When TaCo (Pm-3m) (-3% biaxial strain in the (001) plane) is calculated with r2SCAN (remark: not the ground state; doubtful), the orbital moment of the most magnetic element is 0.089 μB, the energy relative to the unstrained cell is 28.20 meV/atom and the mean in-plane stress, positive in tension is -10.51 GPa. We ran LDA on MnPtNi$_{2}$ (P4/mmm) and found that its orbital moment of the most magnetic element is 0.098 μB. We ran PBEsol on fct iron platinum and found that its orbital moment of the most magnetic element is 0.062 μB. We ran LDA on TaRuCoGa (F-43m) (+2% biaxial strain in the (111) plane, other dimensions held) and found that its orbital moment of the most magnetic element is 0.035 μB, its energy relative to the unstrained cell is 17.89 meV/atom and its mean in-plane stress, positive in tension is 10.41 GPa.